Simulation summary

RuZr2Y in Immm by DFT-r2SCAN -> ΔE_hull 75 meV/atom, E_coh per atom 5.73 eV atom⁻¹, total DOS at the Fermi energy 0.64 per eV per atom, unrenormalized Sommerfeld coefficient γ_0 6.08 mJ/(mol K²), ρ_calc 6.99 g/cm³
Ag2La6C in P21/c by DFT-r2SCAN -> ΔE_hull 12 meV/atom, E_coh per atom 4.29 eV atom⁻¹, total DOS at the Fermi energy 0.96 per eV per atom, unrenormalized Sommerfeld coefficient γ_0 20.43 mJ/(mol K²), ρ_calc 6.36 g/cm³
CuTa5S in F-43m by DFT-r2SCAN -> ΔE_hull 18 meV/atom, E_coh per atom 6.96 eV atom⁻¹, total DOS at the Fermi energy 0.37 per eV per atom, unrenormalized Sommerfeld coefficient γ_0 6.16 mJ/(mol K²), ρ_calc 14.07 g/cm³, E_form (SOC) -0.309 eV atom⁻¹
Ti6MnS12 in C2/m by DFT-r2SCAN -> ΔE_hull 0.0 meV/atom, E_coh per atom 5.02 eV atom⁻¹, total DOS at the Fermi energy 0.38 per eV per atom, unrenormalized Sommerfeld coefficient γ_0 16.9 mJ/(mol K²), ρ_calc 3.32 g/cm³
MnLiKN2 in C2/m by DFT-r2SCAN -> ΔE_hull 34 meV/atom, E_coh per atom 3.50 eV atom⁻¹, total DOS at the Fermi energy 0.26 per eV per atom, unrenormalized Sommerfeld coefficient γ_0 3.05 mJ/(mol K²), ρ_calc 3.22 g/cm³
AlGaAg6 in R-3 by DFT-r2SCAN -> ΔE_hull 79 meV/atom, E_coh per atom 2.92 eV atom⁻¹, total DOS at the Fermi energy 0.25 per eV per atom, unrenormalized Sommerfeld coefficient γ_0 4.72 mJ/(mol K²), ρ_calc 8.81 g/cm³
Zr5Ge4 in P41212 by DFT-r2SCAN -> ΔE_hull 0.0 meV/atom, E_coh per atom 5.81 eV atom⁻¹, total DOS at the Fermi energy 0.57 per eV per atom, unrenormalized Sommerfeld coefficient γ_0 12.15 mJ/(mol K²), ρ_calc 7.13 g/cm³
CaY3Mg4 in P4/mmm by DFT-r2SCAN -> ΔE_hull 12 meV/atom, E_coh per atom 2.76 eV atom⁻¹, total DOS at the Fermi energy 0.74 per eV per atom, unrenormalized Sommerfeld coefficient γ_0 13.92 mJ/(mol K²), ρ_calc 2.94 g/cm³
Re2Yb3O10 in C2/m by DFT-r2SCAN -> ΔE_hull 61 meV/atom, E_coh per atom 5.89 eV atom⁻¹, total DOS at the Fermi energy 0.94 per eV per atom, unrenormalized Sommerfeld coefficient γ_0 33.3 mJ/(mol K²), ρ_calc 9.68 g/cm³, E_form (SOC) -2.588 eV atom⁻¹
MoNb5Ta4 in P4/mmm by DFT-r2SCAN -> ΔE_hull 29 meV/atom, E_coh per atom 6.98 eV atom⁻¹, total DOS at the Fermi energy 1.22 per eV per atom, unrenormalized Sommerfeld coefficient γ_0 28.7 mJ/(mol K²), ρ_calc 12.01 g/cm³, E_form (SOC) -0.026 eV atom⁻¹
Al2RhNiCo2Mn2 in P-4m2 by DFT-r2SCAN -> ΔE_hull 53 meV/atom, E_coh per atom 4.68 eV atom⁻¹, total DOS at the Fermi energy 0.30 per eV per atom, unrenormalized Sommerfeld coefficient γ_0 5.60 mJ/(mol K²), ρ_calc 7.56 g/cm³
NiSrS2 in P4/nmm by DFT-r2SCAN -> ΔE_hull 92 meV/atom, E_coh per atom 4.47 eV atom⁻¹, total DOS at the Fermi energy 0.10 per eV per atom, unrenormalized Sommerfeld coefficient γ_0 0.96 mJ/(mol K²), ρ_calc 4.31 g/cm³
Ga3YSr in Cmcm by DFT-r2SCAN -> ΔE_hull 44 meV/atom, E_coh per atom 3.51 eV atom⁻¹, total DOS at the Fermi energy 0.52 per eV per atom, unrenormalized Sommerfeld coefficient γ_0 6.10 mJ/(mol K²), ρ_calc 5.18 g/cm³
SnMg in R-3m by DFT-r2SCAN -> ΔE_hull 104 meV/atom, E_coh per atom 2.58 eV atom⁻¹, total DOS at the Fermi energy 0.26 per eV per atom, unrenormalized Sommerfeld coefficient γ_0 1.24 mJ/(mol K²), ρ_calc 4.95 g/cm³, E_form (SOC) -0.091 eV atom⁻¹
Fe3CuSr4O12 in Im-3m by r2SCAN+U -> ΔE_hull 39 meV/atom, total DOS at the Fermi energy 0.28 per eV per atom, unrenormalized Sommerfeld coefficient γ_0 13.2 mJ/(mol K²), ρ_calc 5.68 g/cm³
Sr7La in Fm-3m by DFT-r2SCAN -> ΔE_hull 63 meV/atom, E_coh per atom 2.00 eV atom⁻¹, total DOS at the Fermi energy 0.83 per eV per atom, unrenormalized Sommerfeld coefficient γ_0 15.68 mJ/(mol K²), ρ_calc 2.86 g/cm³
V4Ti2As3N3 in C2/c by DFT-r2SCAN -> ΔE_hull 126 meV/atom, E_coh per atom 5.33 eV atom⁻¹, total DOS at the Fermi energy 0.42 per eV per atom, unrenormalized Sommerfeld coefficient γ_0 11.8 mJ/(mol K²), ρ_calc 6.43 g/cm³
AgPt2B2 in I4/mmm by DFT-r2SCAN -> ΔE_hull 62 meV/atom, E_coh per atom 5.43 eV atom⁻¹, total DOS at the Fermi energy 0.24 per eV per atom, unrenormalized Sommerfeld coefficient γ_0 2.80 mJ/(mol K²), ρ_calc 13.53 g/cm³, E_form (SOC) -0.094 eV atom⁻¹
BiPb3Pt in P42/mnm by r2SCAN+rVV10 -> ΔE_hull 4 meV/atom, E_coh per atom 3.75 eV atom⁻¹, total DOS at the Fermi energy 0.39 per eV per atom, unrenormalized Sommerfeld coefficient γ_0 4.55 mJ/(mol K²), ρ_calc 12.6 g/cm³, E_form (SOC) -0.107 eV atom⁻¹
SnMg5La6 in Cmmm by DFT-r2SCAN -> ΔE_hull 27 meV/atom, E_coh per atom 3.21 eV atom⁻¹, total DOS at the Fermi energy 1.01 per eV per atom, unrenormalized Sommerfeld coefficient γ_0 28.7 mJ/(mol K²), ρ_calc 4.74 g/cm³, E_form (SOC) -0.261 eV atom⁻¹
La2Pt3Zn in Fmmm by DFT-r2SCAN -> ΔE_hull 53 meV/atom, E_coh per atom 5.45 eV atom⁻¹, total DOS at the Fermi energy 0.58 per eV per atom, unrenormalized Sommerfeld coefficient γ_0 8.16 mJ/(mol K²), ρ_calc 11.37 g/cm³, E_form (SOC) -1.021 eV atom⁻¹
ZnTi3 in Pmmn by DFT-r2SCAN -> ΔE_hull 34 meV/atom, E_coh per atom 3.98 eV atom⁻¹, total DOS at the Fermi energy 0.65 per eV per atom, unrenormalized Sommerfeld coefficient γ_0 6.08 mJ/(mol K²), ρ_calc 5.35 g/cm³
WMoCr4 in F-43m by DFT-r2SCAN -> ΔE_hull 289 meV/atom, E_coh per atom 4.30 eV atom⁻¹, total DOS at the Fermi energy 1.35 per eV per atom, unrenormalized Sommerfeld coefficient γ_0 19.14 mJ/(mol K²), ρ_calc 10.46 g/cm³, E_form (SOC) 0.285 eV atom⁻¹
Ir5Co4 in I4/mmm by DFT-r2SCAN -> ΔE_hull 86 meV/atom, E_coh per atom 5.97 eV atom⁻¹, total DOS at the Fermi energy 1.05 per eV per atom, unrenormalized Sommerfeld coefficient γ_0 22.32 mJ/(mol K²), ρ_calc 17.02 g/cm³, E_form (SOC) 0.076 eV atom⁻¹